First-principles data

Formula  Space group  System  Method  Remark  Specific surface energy [J m-2]
Cs2CdGeSe4  C2/c, no. 15  (11-1)-oriented surface  r2SCAN+rVV10  -  0.30
KSbP2S6  P21, no. 4  (101)-oriented surface  r2SCAN+rVV10  -  0.29
cadmium polonide  F-43m, no. 216  (211)-oriented surface  r2SCAN+rVV10  -  0.41
YNiSi2  Cmcm, no. 63  (110)-oriented surface, spin polarization neglected  DFT-r2SCAN  -  1.55
La3BC2N  Cmcm  (001) surface  DFT-r2SCAN  -  1.06
Na4AuBi  I41/amd, no. 141  (112)-oriented surface  DFT-r2SCAN  -  0.24
Zn8Si18O41(BO3)2  C2, no. 5  (310)-oriented surface  DFT-r2SCAN  may be polar  1.50
Cs2CuBrCl6  I4/mmm  (100) surface, 7.5 Å film  DFT-r2SCAN  -  0.12